Calculated properties

Within LDA, VSSe (space group P-6m2) is found to have a magnetic moment of 0.00 μB per formula unit.

TaCCl6F2 (space group P1, #1) was studied in r2SCAN+rVV10, where its magnetic moment equals 0.00 μB per formula unit.

Within HSE06, Al4OsRu (space group F222, #22) is found to have a magnetic moment of 0.00 μB per formula unit.

Within r2SCAN, MoCr2O7 (space group Cm, #8) (remark: the magnetic order is undecided) is found to have a magnetic moment of 0.00 μB per formula unit.